Computed values

DFT (r2SCAN) gives trigonal ZnPtTeO6 (#163) (temperature: 300 K) a κL along a of 12 W m-1 K-1, a κL,b of 12 W m-1 K-1 and a κL along c of 5.3 W m-1 K-1.